Calculated properties

Li7TaO6 in P1, element: Li, temperature: 600, vacancies: 0; PET-MAD, by classical dynamics; log10 of the Li tracer diffusivity (or its upper bound) at 600 K in the defect-free crystal from universal MLIP molecular dynamics -6.41 cm²/s; log10 of the Li-ion conductivity (or its upper bound) at 600 K in the defect-free crystal from MD with a universal machine-learning potential -0.91 S/cm; activation energy for Li diffusion in the perfect crystal from MD with a universal potential 0.41 eV